{"formula": "tetragonal Ba₂La₂Cu₂Ti₂O₁₁", "sg": "P4/mmm, tetragonal", "xc": "r2SCAN", "shear modulus G [GPa]": 82, "elastic modulus (E) [GPa]": 208}